Simulation summary

Crystal & Symmetry & Functional & Unit cell volume [Å³] & Number of atoms in the cell & Volume per atom [Å³] \\
\hline
HfCo$_{6}$Ge$_{4}$Si$_{2}$ & P$\bar{6}$m2, hexagonal & DFT-r2SCAN & 161.5 & 13 & 12.43 \\